When Fe2Rh3Ir4 (C2/m) is calculated with DFT-r2SCAN, the DOS at E_F with SOC is 0.90 per eV per atom and the cohesive energy including spin-orbit coupling is 5.69 eV/atom. When BiFeYLa2 (P4/mmm) is calculated with r²SCAN+rVV10, the unscreened free-carrier plasma energy ħω_p is 4.39 eV, the smallest principal Drude plasma energy ħω_p is 3.65 eV, the lowest-energy plasmon is 12.76 eV, the solar absorptance at zero transmittance is 49 %, the luminous transmittance T_lum for a 10 nm thin film is 28 % and the width of the energy range where the principal components of Re ε differ in sign is 0.00 eV.